Calculated properties

HISS gives tetragonal LiY₂AuO₂Te₂ (No. 115) (uniaxial strain ε = +1.6% along [100]) a frequency of the lowest Γ-point optical mode (negative values denote imaginary frequencies) of 32.40 cm^-1. r2SCAN meta-GGA predicts that chalcopyrite AgTlSe₂ has a frequency of the lowest Γ-point optical mode (negative values denote imaginary frequencies) of 23.90 cm^-1. DFT (PBEsol) gives monoclinic GaB₃Sb₂As₂ (No. 8) (uniaxial strain ε = +1% along [010]) a frequency of the lowest Γ-point optical mode (negative values denote imaginary frequencies) of 23.39 cm^-1. EAM (force field) predicts that tetragonal AgCu (No. 123) has a frequency of the lowest Γ-point optical mode (negative values denote imaginary frequencies) of 144.1 cm^-1. r2SCAN meta-GGA predicts that theta-alumina (ε_biax = -1% in the (001) plane) has a frequency of the lowest Γ-point optical mode (negative values denote imaginary frequencies) of 196.9 cm^-1, an average high-frequency dielectric constant of 2.971 and a static refractive index n(0) averaged over directions of 1.724. Measurements on unstrained Al2O3 (phase not stated) find an electronic permittivity of 3.1 (square of refractive index) and a refractive index of 1.76 (mean index). PET-OMat-S (machine-learned potential) predicts that trigonal GaGeP (No. 156) ([0001]–[112̄0] shear strain: +1.5%) has a frequency of the lowest Γ-point optical mode (negative values denote imaginary frequencies) of 60.25 cm^-1. r2SCAN meta-GGA predicts that cubic perovskite barium zirconate (uniaxial strain ε = +2% along [001]) has a frequency of the lowest Γ-point optical mode (negative values denote imaginary frequencies) of 76.96 cm^-1, an average high-frequency dielectric constant of 4.482, a static refractive index n(0) averaged over directions of 2.117 and a birefringence n_∥ − n_⊥ relative to the optic axis of -0.009. In experiments on unstrained BaZrO3 (Pm-3m), the electronic permittivity is 4. DFT (PBEsol) predicts that cubic VRu₂Mg (No. 225) (external pressure of 10 GPa) has a frequency of the lowest Γ-point optical mode (negative values denote imaginary frequencies) of 179.7 cm^-1. PET-OMAD-S (machine-learned potential) predicts that P2Se3 (P21/m) has a frequency of the lowest Γ-point optical mode (negative values denote imaginary frequencies) of 72.14 cm^-1. DFT (PBEsol) gives trigonal TaTiSn₂C₄ (No. 156) a frequency of the lowest Γ-point optical mode (negative values denote imaginary frequencies) of 49.00 cm^-1. DFT (PBEsol) gives cubic MoCd₄ (No. 229) (same cell size and shape as MoIn₄) a frequency of the lowest Γ-point optical mode (negative values denote imaginary frequencies) of 27.88 cm^-1. DFT (PBEsol) predicts that trigonal barium cadmium tantalate (No. 164) has a frequency of the lowest Γ-point optical mode (negative values denote imaginary frequencies) of -25.78 cm^-1. r2SCAN meta-GGA predicts that orthorhombic Li₄CuNF₂ (No. 71) has a frequency of the lowest Γ-point optical mode (negative values denote imaginary frequencies) of -145.5 cm^-1. DFT (PBEsol) gives BaAu2Bi2 (P21/m) (on the lattice of BaAu2Sb2) a frequency of the lowest Γ-point optical mode (negative values denote imaginary frequencies) of 30.91 cm^-1. DFT (PBEsol) predicts that cubic calcium fluoride (uniaxial strain ε = +1% along [110]) has a frequency of the lowest Γ-point optical mode (negative values denote imaginary frequencies) of 239.0 cm^-1, an average high-frequency dielectric constant of 2.321 and a static refractive index n(0) averaged over directions of 1.524. When unstrained CaF2 (Fm-3m) is measured, the electronic permittivity is 2.04 and the refractive index is 1.43 (mean index). rVV10 gives monoclinic Sc₂In₂Se₅S (No. 8) (same cell size and shape as Y₂In₂Se₅S) a frequency of the lowest Γ-point optical mode (negative values denote imaginary frequencies) of 30.78 cm^-1.